Simulation summary

Task: estimate the PET-MAD-S 1.6+D3(BJ) (machine-learned potential) result for Ag2CdGeSe2S2 (C2, No. 5).
Answer: shear modulus (Hill average) 12.80 GPa, Young's modulus (Hill average) 35.49 GPa, highest zone-centre vibration of the computed cell 359.3 cm⁻¹, energy of mixing from Ag2CdGeS4 and Ag2CdGeSe4 in the I-42m structure -0.459 meV/atom, Poisson's ratio (Hill average) 0.387 and longitudinal speed of sound in a polycrystal 3.591 km/s

Q: What does PET-OMat-S (machine-learned potential) give for the Ba-Sr-Pd compound BaSr3Pd (Pm-3m, No. 221)?
A: The shear modulus (Hill average) is 9.71 GPa, the Young's modulus (Hill average) is 24.81 GPa, the elastic constant C11 is 34.27 GPa, the elastic constant C12 is 10.80 GPa, the elastic constant C44 is 8.55 GPa and the Poisson's ratio (Hill average) is 0.278.

Q: What does PET-MAD-S 1.6+D3(BJ) (machine-learned potential) give for InGaTe5 (indium gallium telluride) (Cmc2_1, No. 36)?
A: The shear modulus (Hill average) is 9.85 GPa, the Young's modulus (Hill average) is 25.12 GPa, the highest zone-centre vibration of the computed cell is 231.8 cm⁻¹ and the Poisson's ratio (Hill average) is 0.276.

Q: What does PET-OMAD-S (machine-learned potential) give for LaSi4Ge (Cm, No. 8)?
A: The shear modulus (Hill average) is 50.96 GPa, the Young's modulus (Hill average) is 127.8 GPa, the highest zone-centre vibration of the computed cell is 388.1 cm⁻¹, the energy of mixing from LaGe5 and LaSi5 in the Immm structure is 8.418 meV/atom, the Poisson's ratio (Hill average) is 0.254 and the longitudinal speed of sound in a polycrystal is 5.612 km/s.